DFT results

Task: estimate the r²SCAN+rVV10 result for C24H22CuN4O4 (P-1).
Answer: energy above hull 213 meV/atom, cohesive energy 5.07 eV/atom and density 1.63 g/cm³